Computed values

HSE06 with spin–orbit coupling predicts that an In0.5Al0.5As0.125P0.875/AlAs heterostructure grown on GaAs(001) has a conduction band discontinuity ΔEc (positive if higher in AlAs) of -0.073 eV, a valence band discontinuity ΔEv (positive if higher in In0.5Al0.5As0.125P0.875) of -0.111 eV, a calculated band gap of In0.5Al0.5As0.125P0.875 of 2.156 eV and a calculated band gap of AlAs of 1.971 eV.
HSE06 with spin–orbit coupling gives AlAs/In0.625Al0.375As0.1875P0.8125 on AlAs0.875P0.125(001) a conduction band discontinuity ΔEc (positive if higher in In0.625Al0.375As0.1875P0.8125) of 0.134 eV, a valence band discontinuity ΔEv (positive if higher in AlAs) of -0.067 eV, a calculated band gap of AlAs of 1.955 eV and a calculated band gap of In0.625Al0.375As0.1875P0.8125 of 2.022 eV.
HSE06 with spin–orbit coupling predicts that an AlAs/Al0.75Ga0.25As heterostructure grown on Al0.25Ga0.75As(001) has a conduction band discontinuity ΔEc (positive if higher in Al0.75Ga0.25As) of 0.142 eV, a valence band discontinuity ΔEv (positive if higher in AlAs) of -0.152 eV, a calculated band gap of AlAs of 1.977 eV and a calculated band gap of Al0.75Ga0.25As of 1.967 eV.
HSE06 with spin–orbit coupling gives an In0.3125Ga0.6875As/AlAs0.75P0.25 heterostructure grown on In0.25Al0.75As(001) a conduction band discontinuity ΔEc (positive if higher in AlAs0.75P0.25) of 0.380 eV, a valence band discontinuity ΔEv (positive if higher in In0.3125Ga0.6875As) of 0.557 eV, a calculated band gap of In0.3125Ga0.6875As of 0.801 eV and a calculated band gap of AlAs0.75P0.25 of 1.74 eV.
HSE06 with spin–orbit coupling predicts that GaAs/Al0.5625Ga0.4375As0.875P0.125 on GaAs(001) has a conduction band discontinuity ΔEc (positive if higher in Al0.5625Ga0.4375As0.875P0.125) of 0.258 eV, a valence band discontinuity ΔEv (positive if higher in GaAs) of 0.375 eV, a calculated band gap of GaAs of 1.30 eV and a calculated band gap of Al0.5625Ga0.4375As0.875P0.125 of 1.94 eV.
a dielectric-dependent hybrid with spin–orbit coupling gives a CaHf0.25Ti0.75O3/SrTiO3 heterostructure grown on CaHf0.25Ti0.75O3(001) (remark: this method failed a lab check: barrier for electrons) a conduction band discontinuity ΔEc (positive if higher in SrTiO3) of -0.276 eV.
HSE06 with spin–orbit coupling gives a Si0.40625Ge0.59375/Si heterostructure grown on Si(001) a conduction band discontinuity ΔEc (positive if higher in Si) of -0.210 eV, a valence band discontinuity ΔEv (positive if higher in Si0.40625Ge0.59375) of 0.619 eV, a calculated band gap of Si0.40625Ge0.59375 of 0.713 eV and a calculated band gap of Si of 1.12 eV.
HSE06 with spin–orbit coupling gives In0.25Al0.3125Ga0.4375As0.6875Sb0.3125/GaAs0.3125Sb0.6875 on InP(110) a conduction band discontinuity ΔEc (positive if higher in GaAs0.3125Sb0.6875) of 0.112 eV, a valence band discontinuity ΔEv (positive if higher in In0.25Al0.3125Ga0.4375As0.6875Sb0.3125) of -0.407 eV, a calculated band gap of In0.25Al0.3125Ga0.4375As0.6875Sb0.3125 of 0.988 eV and a calculated band gap of GaAs0.3125Sb0.6875 of 0.693 eV.